First-principles data

r2SCAN predicts that MoIr5 [No. 65] has a conventional cell volume (Z = 2) of 172.5 Å³.
PET-OMAD-S (machine-learned potential) gives InGaAlAs3 [P3m1] a unit cell volume (Z = 2) of 295.0 Å³.
PBE gives antifluorite potassium oxide a volume of the conventional unit cell of 271.8 Å³, a number of formula units Z of 4 and a volume per atom of 22.65 Å³.
PBE+U predicts that Tl2PdFeF7 [No. 74] has a volume of the conventional unit cell (44 atoms) of 749.8 Å³.